[DFT-HSE06] RbMnP [P4/nmm]: ΔEf = -0.63 eV per atom